crystal, symmetry, functional, real relative permittivity (n² − k²) at 633 nm, imaginary part of the dielectric constant at a wavelength of 633 nm
HfTiSnC, P-3m1, r2SCAN, 4.5, 17
Pt8Ga2As, P4/mmm, r2SCAN, -1.4, 46